1L-PbBi2Te4/1L-HfS3 | r2SCAN+rVV10 | Eb: 15.02 meV/Å² | interlayer distance: 3.506 Å